DFT results

Crystal & Symmetry & Theory & Volume per atom [Å³/atom] \\
\hline
V2MoFe & Fm-3m & r2SCAN & 12.8 \\
SrMg2Sn2 & I4/mmm & rev-vdW-DF2 & 29.2 \\